First-principles data

1. Lu2 O7 Ti2 [P2_1, No. 4]: r²SCAN shifted to the HSE06 gap onset of direct absorption at 1 per μm 4.83 eV, calculated onset above band gap 0.11 eV, onset of direct absorption at 10 per μm 5.07 eV, direct absorption at 589 nm 0.00 per μm, efficiency of an ideal solar cell 0.5 μm thick by direct absorption 0.0 %
2. C17H12MnNO4 [P-1, No. 2]: r²SCAN+rVV10 shifted to the HSE06 gap onset of direct absorption at 1 per μm 3.35 eV, calculated onset above band gap 0.01 eV, onset of direct absorption at 10 per μm 3.40 eV, direct absorption at 589 nm 0.00 per μm, efficiency of an ideal solar cell 0.5 μm thick by direct absorption 1.7 %
3. Cs2TiBr4 [I4/mmm]: r²SCAN+U+rVV10 shifted to the HSE06 gap onset of direct absorption at 1 per μm 3.74 eV, calculated onset above band gap 1.09 eV, onset of direct absorption at 10 per μm 5.32 eV, direct absorption at 589 nm 0.00 per μm, efficiency of an ideal solar cell 0.5 μm thick by direct absorption 1.2 %
4. Ac1 Na1 S2 [I4_1/amd, No. 141]: r²SCAN+rVV10 shifted to the HSE06 gap onset of direct absorption at 1 per μm 3.79 eV, calculated onset above band gap 0.27 eV, onset of direct absorption at 10 per μm 4.09 eV, direct absorption at 589 nm 0.00 per μm, efficiency of an ideal solar cell 0.5 μm thick by direct absorption 0.4 %